Calculated properties

HSE06 run on RbC10 [Im-3] finished: computed E_g (direct) = 0.85 eV, computed electronic band gap E_g with SOC included = 0.81 eV
r²SCAN+rVV10 run on monoclinic LiSn₂As₃ [Cc] finished: Bader partial charge averaged over Li sites = 0.86 e, Bader partial charge averaged over Sn sites = 0.80 e, Bader partial charge averaged over As sites = -0.82 e
r²SCAN+rVV10 with HSE06 band edges run on AlSb(110) (F4̄3m) on PbO(100) (Pbcm) finished: valence-band offset (AlSb minus PbO) = 0.62 eV, conduction-band offset (AlSb minus PbO) = -0.73 eV
r²SCAN with HSE06 band edges run on high-temperature clinoenstatite (MgSiO₃) [C2/c], V(Si) (remark: further charges may be stable) finished: (2+/+) thermodynamic transition level above the valence band edge = 0.67 eV, (2+/+) thermodynamic transition level below the conduction band edge = 5.92 eV, (+/0) thermodynamic transition level above the valence band edge = 1.50 eV, (+/0) thermodynamic transition level below the conduction band edge = 5.08 eV, (3-/4-) thermodynamic transition level above the valence band edge = 3.97 eV, (3-/4-) thermodynamic transition level below the conduction band edge = 2.61 eV
r²SCAN run on rock-salt BaO [Fm-3m] finished: mass-specific heat capacity at 300 K = 0.314 kJ/(kg K)
GGA-PBEsol run on orthorhombic ZnCuAl [Ama2] finished: room-temperature resistivity = 10.9 uOhm cm
r²SCAN run on tetragonal La₂Ni₃PdP₄ [P4̄m2] finished: volume-normalized absorption cross section of a small nanosphere in water (400–700 nm) = 16 μm²/μm³, volume-normalized absorption cross section of a small nanosphere in water (700–1350 nm) = 7.1 μm²/μm³
HSE06 run on rhombohedral ZnAlAsS [R3m] finished: computed E_g (direct) = 2.27 eV, computed electronic band gap E_g with SOC included = 2.18 eV